Formula; Space group; Method; Result
Lu2TiO5 (lutetium titanium oxide); I-4, #82; r²SCAN+U; unit cell volume (Z = 10) 984.0 Å³
Y3N5 (yttrium nitride); P4/mmm, #123; r2SCAN; unit cell volume (8 atoms) 130.8 Å³
gamma-indium monoselenide; R3m, #160; SevenNet-0+D3(BJ) (machine-learned potential); unit cell volume (hexagonal axes, 12 atoms) 357.2 Å³
C7H4Br2Se; P21/m, #11; r²SCAN+rVV10; "unit cell volume (Z = 2) 394.4 Å³; volume per atom 14.08 Å³"
Nb3C2As; P63/mmc, #194; PBEsol; "unit cell volume 155.4 Å³; number of atoms in the cell 12"
intermetallic Y3Ni2Sn4; C2/m, #12; r2SCAN; "unit cell volume 421.0 Å³; number of formula units Z 2; volume per atom 23.39 Å³"
zirconium monosilicide; Pm-3m, #221; r2SCAN; "unit cell volume 36.37 Å³; number of atoms in the cell 2; volume per atom 18.18 Å³"
CrVO3 (chromium vanadium oxide); P1, #1; r²SCAN+U; "unit cell volume 198.6 Å³; number of atoms in the cell 20; volume per atom 9.930 Å³"
Hf7Si (hafnium silicide); P-6m2, #187; r2SCAN; "unit cell volume 166.8 Å³; number of formula units Z 1; volume per atom 20.85 Å³"
intermetallic LiSn3; I4/mmm, #139; r2SCAN; "unit cell volume 196.9 Å³; number of formula units Z 2; volume per atom 24.61 Å³"
Ni2Sn3; P-3m1; PBEsol; unit cell volume (5 atoms) 93.04 Å³
In2B3Sb5; R3m, #160; PET-OMat-S (machine-learned potential); unit cell volume (hexagonal axes, 30 atoms) 722.0 Å³
In4HfTe4 (indium hafnium telluride); R-3, #148; r²SCAN+rVV10; "unit cell volume (hexagonal axes) 2519 Å³; number of atoms in the cell 81"
Al2In3AsSb4; R3m, #160; PET-MAD-S 1.6+D3(BJ) (machine-learned potential); "unit cell volume (hexagonal axes) 925.2 Å³; number of formula units Z 3"
BiSc2F3; P-1; r²SCAN+rVV10; unit cell volume (48 atoms) 811.7 Å³
Ba2SrCaTe4 (barium strontium calcium telluride); P2/m, #10; MACE-MPA-0 (machine-learned potential); "unit cell volume 317.0 Å³; number of atoms in the cell 8; volume per atom 39.63 Å³"
iron diantimonide; Pnnm, #58; vdW-DF-C09; unit cell volume (6 atoms) 118.7 Å³
intermetallic Hf3Mn2Co; Pmmm, #47; r2SCAN; "unit cell volume 194.3 Å³; number of formula units Z 2"
LaAl3O6 (lanthanum aluminum oxide); C2/m, #12; r2SCAN; "unit cell volume 235.4 Å³; number of atoms in the cell 20; volume per atom 11.77 Å³"
SrCaNH; Imma; MS2; "unit cell volume 569.3 Å³; number of formula units Z 8"
TlRbSiSe3; C2/m, #12; r²SCAN+rVV10; unit cell volume (24 atoms) 737.0 Å³
intermetallic PtBe; P213, #198; r2SCAN; "unit cell volume 94.56 Å³; number of formula units Z 4"
Sn6InZnCo12MnZr7; R3m, #160; r2SCAN; unit cell volume (hexagonal axes, Z = 3) 1383 Å³
Ag2BaSrSb2; P-4m2; SCAN; unit cell volume (6 atoms) 196.6 Å³
C10H14Cl2N8O3; P-1, #2; r²SCAN+rVV10; unit cell volume (Z = 2) 742.2 Å³
HfTi2N; Cmc21; MACE-MPA-0 (machine-learned potential); "unit cell volume 238.3 Å³; number of atoms in the cell 16; volume per atom 14.89 Å³"
BaCa4Bi2O2 (barium calcium bismuth oxide); Pmm2, #25; MACE-MPA-0 (machine-learned potential); "unit cell volume 247.1 Å³; number of formula units Z 1; volume per atom 27.46 Å³"
intermetallic LaCuBi2; P4/nmm, #129; r²SCAN+rVV10; "unit cell volume 211.0 Å³; number of atoms in the cell 8"
intermetallic Ni2In3; P-3m1, #164; r2SCAN; "unit cell volume 88.00 Å³; number of atoms in the cell 5"
SnCsClIBr; P4/mmm, #123; PBE; "unit cell volume 849.3 Å³; number of atoms in the cell 20"
Cd7S5Te2; R3m, #160; PET-MAD-S 1.6 (machine-learned potential); "unit cell volume (hexagonal axes) 1171 Å³; number of formula units Z 3; volume per atom 27.88 Å³"
zinc aluminate; Imma, #74; PBEsol; "unit cell volume 266.1 Å³; number of formula units Z 4"